We ran DFT (r2SCAN) on SrRh2Ga5 intermetallic [Immm, #71] and found that its plasma energy ħω_p is 4.82 eV, its √⟨v_F²⟩ is 6.28 ×10⁵ m/s, its resistivity–mean free path product (ρλ) is 13.8 ×10⁻¹⁶ Ω m², its minimum plasma frequency is 4.25 eV, its ω_p,max is 5.54 eV and its ρλ product along the best axis is 10.9 ×10⁻¹⁶ Ω m².